DFT results

formula	space group	system	functional	remark	result	experiment
orthorhombic Y-Rh-Ga compound YRh₆Ga₅	Cmmm, #65	-	r2SCAN	-	electrons per atom (filled shells, Ga 4p) 2.0; band centre from the Fermi level (filled shells, Ga 4p) -4.33 eV	-
hexagonal ScTeH	P6̄m2, #187	-	PET-OMat-S (machine-learned potential)	without LO-TO splitting	highest zone-center phonon 828 cm⁻¹	-
monoclinic lanthanum yttrium scandium sulfide (La₂YScS₄)	P2/m, #10	-	r2SCAN	-	nearest neighbours (Sc–S) 2.66 Å; nearest neighbours (Y–S) 2.74 Å; nearest neighbours (La–S) 2.90 Å	-
tetragonal Ti-Pd-Ag compound TiPd₅Ag₂	I4/mmm, #139	-	r2SCAN	-	plasma frequency 3.09 eV; rms Fermi velocity 3.69 ×10⁵ m/s; resistivity times mean free path 25.1 ×10⁻¹⁶ Ω m²; lowest plasma frequency 2.83 eV; highest plasma frequency 3.54 eV; resistivity times mean free path along best axis 21.4 ×10⁻¹⁶ Ω m²	-
trigonal barium magnesium copper phosphide (Ba₃Mg₂Cu₂P₄)	P3̄m1, #164	evaluated at temperature T = 300 K	r2SCAN	-	lattice thermal conductivity 2.6 W/(m K); isotopically pure lattice thermal conductivity 2.7 W/(m K); lattice thermal conductivity in 100 nm grains 2.0 W/(m K); lattice thermal diffusivity 1.6 mm²/s; isochoric heat capacity 1.60 MJ/(m³ K); heat capacity weighted anharmonic linewidth percent of frequency 2.5	-
monoclinic rubidium silver gold sulfide (RbAg₂AuS₂)	C2/m, #12	-	r2SCAN+rVV10	-	electron effective mass 0.40 electron masses	-
tetragonal Ru-Ir-Ni-Al compound Ru₄IrNiAl₄	P4mm, #99	neutral missing iridium atom (VIr), 40-atom simulation cell	r2SCAN	-	density of states within about 0.4 eV of the Fermi level 0.756 states/eV per atom	-
TiPdSi	P21/m	-	r2SCAN	-	formation energy -0.86 eV per atom	-
monoclinic sodium gallium protactinium chloride (NaGa₂PaCl₈)	P2/m, #10	-	r2SCAN+rVV10	-	energy above hull 137 meV/atom; cohesive energy 3.71 eV/atom; density 3.11 g/cm³; formation energy with spin-orbit coupling -1.672 eV/atom	-
monoclinic silver zinc palladium fluoride (Ag₂ZnPdF₆)	P2₁/c, #14	-	r2SCAN	-	electron mass (along b) 1.9 m_e; electron mass (at 4° from a) 18 m_e	-
double perovskite strontium yttrium tantalate	-	missing tantalum atom (VTa)	r2SCAN with HSE06 band edges	-	unpaired electrons (charge +2) 1; unpaired electrons (charge -1) 0.00; unpaired electrons (charge -4) 1; unpaired electrons (charge -5) 0.00	-
trigonal CsK₂Sc(PO₄)₂	P3̄m1, #164	free holes	r2SCAN + spin-orbit coupling	-	Seebeck coefficient at 300 K (doping 1e+18 per cm³) 776 μV/K; Seebeck coefficient at 300 K (doping 1e+19 per cm³) 578 μV/K; Seebeck coefficient at 300 K (doping 1e+20 per cm³) 381 μV/K; Seebeck coefficient at 300 K (doping 1e+21 per cm³) 190 μV/K	-
Fm3̄m ScS(100)/Im3̄m Na(110) interface, lattice match 2	-	-	r2SCAN+rVV10	-	work of separation 0.522 J/m²; shortest distance across 2.83 Å; contact potential -0.203 eV	-
tetragonal Sc-Fe compound ScFe₁₂	I4/mmm, #139	-	r2SCAN	-	mean Bader charge (Sc) 1.61 e; mean Bader charge (Fe) -0.13 e	-
Fm-3m TaN(100) on P63mc CdSe(10-10)	-	-	r2SCAN+rVV10 with HSE06 band edges	this method failed a lab check: a barrier's change between two metals on one substrate	electron barrier 0.16 eV; hole barrier 1.30 eV	-
MoTiCN	P2/m	-	PBEsol	-	lowest optical phonon at the zone centre (negative if imaginary) -191.0 cm⁻¹	-
monoclinic Ta-Fe-Ru compound Ta₆FeRu	C2/m, #12	-	r2SCAN+rVV10	-	density of states within about 0.4 eV of the Fermi level 0.629 states/eV per atom	-
TaVO5	P21/c	(100) surface, ending in O over V and 2 O and, on the other side, ending in O over V and O	r2SCAN	-	mean surface energy 0.61 J/m²; filled surface states above valence top 0.25 eV; mean tensile surface stress averaged over directions 0.0 N/m	-
GeO	Pmn21	-	r2SCAN+rVV10	-	formation energy -1.22 eV per atom	GeO (phase not stated): formation enthalpy = -261.9 kJ/mol (298.15 K, brown form)
monoclinic lithium vanadium oxide (Li₃V₅O₈)	C2/m, #12	-	r2SCAN+U shifted to the HSE06 gap	-	onset of direct absorption at 10 per μm 1.20 eV	-
orthorhombic manganese ruthenium nitride (Mn₃RuN)	Pmmm, #47	-	r2SCAN	-	field gradient Vzz (Ru) 3.89 ×10²¹ V/m²; field gradient's asymmetry (Ru) 0.77; quadrupole coupling size (Ru) 43.2 MHz; highest NQR line (Ru) 11.9 MHz; field gradient Vzz (N) 0.28 ×10²¹ V/m²; field gradient's asymmetry (N) 0.30	-
Cs2LiTlBi2	Ibam	-	r2SCAN+rVV10	-	plasma frequency 0.38 eV; rms Fermi velocity 2.07 ×10⁵ m/s; resistivity times mean free path 735 ×10⁻¹⁶ Ω m²; lowest plasma frequency 0.15 eV; highest plasma frequency 0.49 eV; resistivity times mean free path along best axis 476 ×10⁻¹⁶ Ω m²	-
tetragonal Ti-Co-Pt compound Ti₂Co₂Pt	P4/mbm, #127	-	r2SCAN + spin-orbit coupling	-	magnetic anisotropy constant 2.30 MJ/m³; magnetic anisotropy energy 0.48 meV per magnetic atom	-
rhombohedral KBOC	R3m, #160	evaluated at temperature T = 300 K	r2SCAN	-	median speed (heat carriers) 2.5 km/s	-